ZnMoO<sub>4</sub> (zinc molybdenum oxide) (#14), -0.5% biaxial strain in the (001) plane | DFT (r2SCAN) | n<sub>∞</sub> (orientational average): 1.521
YCuOTe (#129) | DFT (PBEsol) | n<sub>∞</sub> (orientational average): 3.097